Simulation summary

At the GGA-PBEsol level, Cu₂ZnGa₂Se₅ (space group Cm) shows a volume of the conventional unit cell of 433.6 Å³ and a number of atoms in the cell of 20.
According to HSE06+D3, P₂Se₃ (space group P2₁/c) has a volume of the conventional unit cell of 533.8 Å³ and a number of formula units Z of 4.
At the rev-vdW-DF2 level, Cs2CuAlCl6 (space group Fm-3m) shows a volume of the conventional unit cell of 996.8 Å³ and a number of formula units Z of 4.
At the r²SCAN level, CoGaB (space group Cmmm) shows a volume of the conventional unit cell (12 atoms) of 128.8 Å³.
According to r²SCAN, MoAg (space group R3̄m) has a volume of the conventional unit cell (hexagonal axes) of 97.67 Å³, a number of formula units Z of 3 and a volume per atom of 16.28 Å³.
According to SevenNet-l3i5 (machine-learned potential), Ti₈ZnPt₃ (space group C2/m) has a volume of the conventional unit cell (Z = 2) of 384.6 Å³.
At the MACE-MPA-0 (machine-learned potential) level, AlPt (space group R3̄m) shows a volume of the conventional unit cell (hexagonal axes, 6 atoms) of 90.17 Å³.
According to r²SCAN, Ba₃Si₄P₆ (space group P2₁/m) has a volume of the conventional unit cell (Z = 2) of 633.4 Å³.
At the r²SCAN level, Pb₃TeO₄I₂ (space group Amm2) shows a volume of the conventional unit cell of 455.1 Å³ and a number of atoms in the cell of 20.
According to MACE-MPA-0 (machine-learned potential), In₂Ga₅Bi₇ (space group R3m) has a volume of the conventional unit cell (hexagonal axes) of 1441 Å³ and a number of formula units Z of 3.
At the GGA-PBEsol level, Pb₂ZrNbO₆ (space group P4mm) shows a volume of the conventional unit cell (10 atoms) of 139.6 Å³.
According to r2SCAN+D3(BJ), HgCl (space group I4/mmm) has a volume of the conventional unit cell of 217.9 Å³ and a number of atoms in the cell of 8.
According to optB88-vdW, TaSiC2 (space group P-4m2) has a volume of the conventional unit cell of 49.93 Å³, a number of formula units Z of 1 and a volume per atom of 12.48 Å³.
According to r2SCAN+rVV10, C₆H₁₀N₄O₄ (space group P1̄) has a volume of the conventional unit cell (48 atoms) of 409.0 Å³.
At the r²SCAN level, LaPdGaN (space group P4/nmm) shows a volume of the conventional unit cell (8 atoms) of 140.6 Å³.
According to GGA-PBE, Mo3RuPt2Si3 (space group P3m1) has a volume of the conventional unit cell (Z = 1) of 151.7 Å³ and a volume per atom of 16.86 Å³.
At the r²SCAN level, ZnCd₂S₂Se (space group P1) shows a volume of the conventional unit cell (12 atoms) of 259.5 Å³.
At the r²SCAN level, Sr₂Pd₅As₃ (space group Ibam) shows a volume of the conventional unit cell (40 atoms) of 800.0 Å³.
According to MACE-MPA-0 (machine-learned potential), Na₃LiAl₄O₈ (space group C2) has a volume of the conventional unit cell of 402.3 Å³, a number of formula units Z of 2 and a volume per atom of 12.57 Å³.
At the MACE-MPA-0+D3(BJ) (machine-learned potential) level, CuAlS2 (space group P63/mmc) shows a volume of the conventional unit cell of 143.9 Å³ and a number of atoms in the cell of 8.
According to PET-OMat-S (machine-learned potential), NbMo₃Pd₈ (space group C2/m) has a volume of the conventional unit cell (24 atoms) of 368.0 Å³.
At the r2SCAN+rVV10 level, MgMnTe₂ (space group P4̄m2) shows a volume of the conventional unit cell (4 atoms) of 128.6 Å³ and a volume per atom of 32.14 Å³.
At the r²SCAN level, K₂BeO₂ (space group P2₁/c) shows a volume of the conventional unit cell (Z = 4) of 317.6 Å³.
At the GGA-PBEsol level, AlIn₂GaO₆ (space group R3) shows a volume of the conventional unit cell (hexagonal axes) of 319.4 Å³ and a number of formula units Z of 3.